r²SCAN+rVV10 run on HgSn₂Bi₂ [C2/m, No. 12] finished: elastic constant (C11) = 63.6 GPa, elastic constant (C12) = 57.4 GPa, elastic constant (C13) = 29.3 GPa, elastic constant (C22) = 94.2 GPa, elastic constant (C23) = 34.0 GPa, elastic constant (C33) = 68.4 GPa